compound	symmetry	case	functional	remark	result
HfNb2S9	P21/m	-	r²SCAN, from the optical spectrum	-	free-carrier plasma frequency ω$_{p}$ 4.73 eV
LaSi$_{2}$P$_{6}$	#36	-	DFT-r2SCAN	-	B/G 1.60; longitudinal speed of sound 5.99 km s⁻¹; transverse speed of sound 3.49 km s⁻¹; average sound velocity 3.88 km s⁻¹; T$_{D}$ 418 K; amorphous limit of the lattice thermal conductivity 0.95 W/(m·K)
Na2HAsO4	P21	-	r²SCAN shifted to the HSE06 gap	-	direct absorption edge (α = 1 μm⁻¹) 6.05 eV; calculated absorption edge offset above E$_{g}$ 0.39 eV; direct absorption edge (α = 10 μm⁻¹) 6.68 eV; direct absorption coefficient at 589 nm 0.00 per μm; limiting efficiency of a 0.5-micrometre-thick solar cell based on the direct absorption spectrum 0.0 %
wurtzite CdS	-	C interstitial	the study of a defect in DD-RSH-CAM (with r²SCAN+rVV10's lattice and size correction)	-	donor ionisation energy E$_{C}$ − E$_{D}$ calculated with DD-RSH-CAM 0.77 eV; E$_{A}$ − E$_{VBM}$ of the defect (DD-RSH-CAM) 2.71 eV; min(E$_{T}$ − E$_{V}$, E$_{C}$ − E$_{T}$) for the deepest defect level in DD-RSH-CAM 1.24 eV
kesterite SnZnAg$_{2}$Te$_{4}$	-	-	DFT-r2SCAN	-	phonon thermal conductivity κ$_{ph}$ in the direction where it is highest, from the Boltzmann equation with r2SCAN at room temperature 1.70 W/(m·K)
PtF$_{2}$	#136	on the lattice of NiF2	mTASK	doubtful: a missing or small moment may come from starting with too little spin, or none	calculated band gap 0.00 eV
ilmenite-type KSbO$_{3}$	-	-	PBEsol, with the gap widened to HSE06's	-	optical dielectric constant ε$_{∞}$ with the gap opened to match HSE06 2.9; static relative permittivity ε$_{r}$ with the bandgap opened to match HSE06 7.2
SnCaSr	#62	La substituting for Sr, in the growth that favours it most	r²SCAN with HSE06 band edges	-	energy of formation for net charge +1 with the electron chemical potential at the VBM -0.34 eV; energy of formation for net charge 0 with the electron chemical potential at the VBM 0.32 eV